formula  symmetry  method  avg. Bader vol. (La) [Å3]  avg. Bader vol. (Mg) [Å3]  avg. Bader vol. (Zn) [Å3]
La<sub>5</sub>MgZn<sub>6</sub>  Immm, #71  r2SCAN meta-GGA  25.3  8.2  27.5